DFT results

When the (001) facet of VTiSrO5 [C2/c, #15] (a half-occupied layer of O termination above a half-occupied layer of O and Ti and, on the other side, a half-occupied layer of O termination above a half-occupied layer of O and SrVO) is calculated with r2SCAN, the surface energy averaged over both terminations is 1.22 J/m^2 and the half the trace of the mean surface stress tensor (tensile positive) is -1.1 N/m.
We ran r2SCAN on the (10-11) facet of Ag5Ba [P6/mmm, #191] (Ag termination above Ag and BaAg2 and, on the other side, Ag termination above BaAg2) and found that its surface energy averaged over both terminations is 0.78 J/m^2 and its half the trace of the mean surface stress tensor (tensile positive) is 0.7 N/m.
We ran r2SCAN on the (100) facet of In5CoSm [P4/mmm, #123] (3 In termination above SmCoIn2 and, on the other side, SmCoIn2 termination above 3 In) and found that its surface energy averaged over both terminations is 0.99 J/m^2 and its half the trace of the mean surface stress tensor (tensile positive) is 1.7 N/m.
We ran r2SCAN on the (001) facet of InNb5Ta4 [P4/mmm, #123] (In termination above Nb and, on the other side, Nb termination above Ta) and found that its surface energy averaged over both terminations is 1.62 J/m^2 and its half the trace of the mean surface stress tensor (tensile positive) is 3.3 N/m.